Calculated properties

r2SCAN gives Zr2Fe3Ni4 (C2/m, No. 12) a log moment slope with log volume of 1.20 and a hydrostatic bulk modulus of 161 GPa.
r2SCAN with spin–orbit coupling predicts that ordered ZnSiAs1.5P0.5 (C2, No. 5) has a undoped Seebeck coefficient with scattering by density of states (900 K) of 89 μV/K.